La2TiBiO6 (space group P4/mmm) / r2SCAN (remark: another spin order may be lower) / net magnetisation per formula unit 0.74 μB
BeAl3 (space group Pm-3m) / PBEsol / net magnetic moment 0.00 μB/formula unit
Ge2TeS (space group R-3m) / r2SCAN / magnetic moment 0.00 μB/formula unit
Cd2BiI (space group R-3m) / r2SCAN / total spin moment 0.00 μB/formula unit
Cu2MgGeTe4 (space group I-4) / r2SCAN / net magnetisation per formula unit 0.00 μB
LaFeC2 (space group Cc) / HISS (remark: other calculations of this phase find no net moment) / magnetic moment per formula unit 1.52 μB
Y2MnO4 (space group Cmce) / PBE+U / total spin moment per formula unit 0.00 μB
FeCoPt (space group P3m1) / PBE (remark: another spin order may be lower) / total magnetic moment 4.63 μB/formula unit
Ta3SiBi2 (space group Cm) / r2SCAN / magnetic moment 0.00 μB per formula unit
BiCu4Rh3(SO4)8 (space group C2/m) / HSE06 / net moment 0.00 μB/formula unit
Gd2SbO2 (space group I4/mmm) / r2SCAN (remark: other calculations of this phase find no net moment) / net magnetic moment 14.00 μB/formula unit
Ba10Gd3Y2Cu15O35 (space group Pmmm) / r2SCAN / magnetic moment per formula unit 0.00 μB
lithium metahafnate (Li2HfO3) (space group C2/c) / r2SCAN / total magnetic moment 0.00 μB/formula unit
Sc3Ge2 (space group R3m) / r2SCAN / magnetic moment 0.00 μB/formula unit
Ga8Al7PbAs15S (space group Cm) / HSE06 / magnetic moment 0.00 μB per formula unit
AcFeO6I (space group P312) / rSCAN (remark: other calculations of this phase find no net moment) / total magnetic moment 4.01 μB/formula unit